When Bi3Pt2Fe2Zr4Sb (space group No. 5) is calculated with r²SCAN+rVV10 (remark: doubtful), the mean electron effective mass is 2.21 m_e.

We ran LC-ωPBE on a neutral vacancy on the germanium sublattice (VGe) (site 3 of 9) in ordered Sn0.4375Ge0.5625 (space group No. 156) (periodic cell with 48 atoms) (remark: doubtful: the moment doesn't fit the electron count, so bands are partly filled on this k-mesh) and found that its net spin moment of the cell is 1 μB and its largest spin moment on one atom is 0.092 μB.

When the beryllium–boron complex (BeB–BN) in h-BN (space group No. 194) is calculated with HSE (remark: B_N–Be_B(+3) may not be converged; B_N(+1) may not be converged), the binding energy (positive if they attract) (Fermi level at the valence band's top) is 5.90 eV.

We ran r²SCAN on AuFeSc2C (space group No. 123) and found that its shear modulus is 74.2 GPa, its Young's modulus is 187 GPa, its Poisson ratio is 0.26, its density is 7.58 g/cm³, its hydrostatic bulk modulus is 129 GPa and its universal anisotropy index is 0.58.

We ran r²SCAN+rVV10 with HSE06 band edges on a vacancy on the selenium sublattice (VSe) in ZnCdMg2Se4 (space group No. 121) and found that its emission width at 300 K (electron capture at charge +1) is 0.54 eV.

We ran r²SCAN+rVV10 on Ag2CO2Br2 (space group No. 12) and found that its energy above hull is 70 meV/atom, its cohesive energy is 4.02 eV/atom and its density is 4.54 g/cm³.

We ran r²SCAN on BaLiB3S6 (space group No. 9) and found that its largest longitudinal e is 0.09 C/m², its largest longitudinal d is 4.0 pC/N, its largest shear d is 6.5 pC/N, its size of hydrostatic d is 3.3 pC/N, its largest longitudinal g is 70.2 mV m/N and its largest thickness coupling k2 is 0.5 %.

When BaSrMgAsP (space group Cmc21) is calculated with r²SCAN+rVV10, the mean Bader basin volume (Ba) is 30.5 Å³, the mean Bader basin volume (Sr) is 19.9 Å³, the mean Bader basin volume (Mg) is 7.3 Å³, the mean Bader basin volume (As) is 43.5 Å³ and the mean Bader basin volume (P) is 45.2 Å³.

We ran r²SCAN+D3(BJ)-ATM+SOC on a freestanding sheet of InS (space group No. 166) (4-layer) and found that its cleavage energy is 0.23 J/m2.

When the (01-12) CdRb4Br6 surface (space group No. 167) (a half layer of Rb termination above Br, from the bulk band edges) is calculated with r²SCAN+rVV10, the surface ionization energy is 4.85 eV.

When NbPtGe (space group Pnma) is calculated with HSE, the density of states within about 0.4 eV of the Fermi level is 0.423 states/eV per atom.

We ran r²SCAN on InGeIrO6 (space group No. 163) and found that its mean spins with what they induce (Ir) is 2 μB.

When α-Nd2S3 is calculated with r²SCAN, the nearest neighbours (Nd–S) is 2.83 Å.

When C9H5AsS2 (space group No. 14) is calculated with r²SCAN+rVV10, the electrons per atom (filled shells, C 2p) is 3.1, the band centre from the valence band top (filled shells, C 2p) is -5.92 eV, the electrons per atom (filled shells, H 1s) is 0.7, the band centre from the valence band top (filled shells, H 1s) is -7.04 eV, the electrons per atom (filled shells, As 4s) is 1.6 and the band centre from the valence band top (filled shells, As 4s) is -9.40 eV.

When C6H9N3S3 (space group No. 176) is calculated with r²SCAN+rVV10, the highest phonon frequency is 3136 cm-1, the mean phonon frequency is 1058 cm-1, the Debye temperature of the mean phonon frequency is 2030 K, the widest phonon gap is 1510 cm-1, the zero point energy is 196.8 meV/atom and the isochoric specific heat at 298 K is 1.01 J/(g K).

We ran r²SCAN on AlAu2LaSi (space group No. 129) and found that its resistivity times mean free path along worst axis is 19.4 ×10⁻¹⁶ Ω m².

We ran r²SCAN on InZn4Ca2Ge3 (space group No. 115) and found that its unscreened plasma energy of free electrons is 4.50 eV, its least unscreened plasma energy over polarisations is 1.30 eV, its lowest plasmon is 13.40 eV, its sunlight absorbed by an opaque piece is 44 %, its daylight through a 10 nm film is 21 % and its width of hyperbolic range is 0.57 eV.

When CeSrLiCl6 (space group No. 163) is calculated with HSE, the theoretical band gap is 4.83 eV.

We ran r²SCAN on the 121Sb Mössbauer spectrum of Ag5MgSbO6 (space group P-31c) and found that its isomer shift against InSb (Sb) is 7.19 mm/s, its quadrupole coupling (Sb) is -0.20 mm/s, its field gradient Vzz (Sb) is 0.45 ×10²¹ V/m² and its field gradient's asymmetry (Sb) is 0.00.

We ran r²SCAN on Co2Hf3Si3 (space group No. 63) and found that its elongation of the equilibrium shape is 1.05, its flatness of the equilibrium shape is 1.15, its share of the equilibrium shape on its main form of face is 18 %, its mean surface energy of the equilibrium shape is 2.236 J/m², its formation energy of a 5 nm particle is -0.552 eV per atom and its sphericity of the equilibrium shape is 0.95.

When Ti2TaC2 (space group C2/c) is calculated with r²SCAN, the elastic constant (C11) is 436 GPa, the elastic constant (C12) is 94.9 GPa, the elastic constant (C13) is 132 GPa, the elastic constant (C22) is 344 GPa, the elastic constant (C23) is 92.1 GPa and the elastic constant (C33) is 414 GPa.

When NbDyO4 (space group No. 88) is calculated with r²SCAN, the electron Frohlich coupling is 5.75 and the mean longitudinal polar phonon is 64 meV.

We ran r²SCAN on Zn2Ir3Sr (space group No. 191) and found that its site moments (Ir) is 0.30 μB.

We ran vdW-DF-cx on a neutral lanthanum self-interstitial (La(i)) in IrLa6P2Se3 (space group No. 2) (periodic cell with 36 atoms) and found that its density of states within about 0.4 eV of the Fermi level is 0.518 states/eV per atom.

When Ca4SeSF4 (space group No. 65) is calculated with PET-MAD-S 1.6+D3(BJ) (machine-learned potential), the transverse speed of sound in a polycrystal is 2.934 km/s and the elastic Debye temperature is 380.7 K.

We ran PET-OMat-S (machine-learned potential) on Sn2Mn3 (space group No. 62) and found that its volume is 17.3 Å³/atom.

We ran HSE on Ba4SbTe2I (space group No. 69) and found that its theoretical band gap is 1.21 eV.

When Tm2BaO4 (space group No. 62) is calculated with r²SCAN, the highest mode slope is 5.4 cm-1/GPa, the highest mode Gruneisen parameter is 1.25, the least Gruneisen parameter of modes from 50 cm-1 is 0.3 and the bulk modulus is 135 GPa.

When VCr2 (space group C2/m) is calculated with MS-B86bl, the theoretical band gap is 0.00 eV.

We ran r²SCAN with HSE06 band edges on ZrSi2 in contact with Si (001), with segregated Mo (remark: this method failed its lab check) and found that its electron barrier is 0.25 eV and its hole barrier is 0.87 eV.

When C24H20N2O12 (space group No. 2) is calculated with r²SCAN+rVV10 shifted to the HSE06 gap, the onset of direct absorption at 1 per μm is 3.76 eV, the theoretical onset above band gap is 0.11 eV, the onset of direct absorption at 10 per μm is 3.82 eV, the direct absorption at 589 nm is 0.00 per μm and the efficiency of an ideal solar cell 0.5 μm thick by direct absorption is 0.4 %.

We ran r²SCAN on ZnP2S6 (space group No. 15) and found that its rms displacement at 298 K (Zn, a) is 0.113 Å, its rms displacement at 298 K (Zn, b) is 0.128 Å, its rms displacement at 298 K (Zn, c) is 0.136 Å, its rms displacement at 298 K (P, a) is 0.095 Å, its rms displacement at 298 K (P, b) is 0.097 Å and its rms displacement at 298 K (P, c) is 0.096 Å.